First-principles data

* AlGa3Ag (P6_3mc): r2SCAN meta-GGA width of hyperbolic range 0.00 eV, mean interband ε2 from 800 to 2500 nm 113
* U3HfSb5 (P63/mcm): r2SCAN+rVV10 volume 26 Å³/atom
* VLuF6 (C2/m): r2SCAN+U mean electron effective mass 8.00 m_e
* MoS2, Si migration by the interstitial mechanism, bulk 2H, charge +2: r2SCAN meta-GGA (remark: this method missed its lab check) migration barrier (within the (0 0 1) plane) 1.31 eV
* WCaON2 (P1), valence-band holes: HSE06+SOC Seebeck coefficient at 600 K (doping 1e+18 per cm³) 665 μV/K, Seebeck coefficient at 600 K (doping 1e+19 per cm³) 467 μV/K, Seebeck coefficient at 600 K (doping 1e+20 per cm³) 271 μV/K, Seebeck coefficient at 600 K (doping 1e+21 per cm³) 89 μV/K
* CaRb2Cl3F (Immm): r2SCAN+rVV10 shifted to the HSE06 gap onset of direct absorption at 1 per μm 6.74 eV, calculated onset above band gap 0.16 eV, onset of direct absorption at 10 per μm 7.51 eV, direct absorption at 589 nm 0.00 per μm, efficiency of an ideal solar cell 0.5 μm thick by direct absorption 0.0 %
* CaHI(001) (P4/nmm) covered by HgCdTe2(001) (P-4m2) [zincblende (100)]: r2SCAN+rVV10 work of separation 0.190 J/m², shortest distance across 3.75 Å, interface dipole 0.0885 eV
* AlZnAsS (R3m): DFT-LDA hole mass (harmonic mean over directions) 0.260 m_e
* UBa2Na2O2S4 (P-1), S vacancy (V_{S}), 2i Wyckoff site with reduced coordinates (0.32, 0.66, 0.82): r2SCAN with HSE06 band edges (remark: further charges may be stable) transition level above valence band (+2/+1) 0.92 eV, transition level below conduction band (+2/+1) 1.63 eV
* Ga2ZnBaSi (Imm2): r2SCAN meta-GGA (remark: metallic, and in good metals electrons carry most of the heat) bulk over shear modulus 1.43, longitudinal sound speed 4.49 km/s, transverse sound speed 2.70 km/s, mean sound speed 2.99 km/s, Debye temperature 320 K, minimum lattice thermal conductivity 0.71 W/(m K)
* Rh2MnAl (Fm-3m): r2SCAN meta-GGA absorption of a small sphere in water (400 to 700 nm) 15 μm²/μm³, absorption of a small sphere in water (700 to 1350 nm) 5.4 μm²/μm³
* Al4Y2Sr6O15 (C2): r2SCAN meta-GGA electrons per atom (filled shells, Y 4d) 1.3, band centre from the valence band top (filled shells, Y 4d) -2.22 eV, electrons per atom (filled shells, Al 3p) 0.7, band centre from the valence band top (filled shells, Al 3p) -2.48 eV, electrons per atom (filled shells, O 2p) 5.2, band centre from the valence band top (filled shells, O 2p) -1.50 eV
* Zn5Ca6Si (Cmmm): r2SCAN meta-GGA shear modulus 27.1 GPa, Young's modulus 66.1 GPa, Poisson ratio 0.22, density 3.42 g/cm³, hydrostatic bulk modulus 39.2 GPa, universal anisotropy index 0.80
* Ag2B2SeS3 (C2): r2SCAN meta-GGA lattice thermal conductivity in its best direction at 300 K by the Boltzmann equation in r2SCAN 1.54 W/(m K)
* silver copper sulfide (Pnma): r2SCAN meta-GGA elastic constant (C11) 51.5 GPa, elastic constant (C12) 22.6 GPa, elastic constant (C13) 17.5 GPa, elastic constant (C22) 129 GPa, elastic constant (C23) 64.3 GPa, elastic constant (C33) 103 GPa
* GaPd8Sb2 (Immm): r2SCAN meta-GGA mean Bader charge (Pd) -0.24 e, mean Bader charge (Ga) 0.67 e, mean Bader charge (Sb) 0.62 e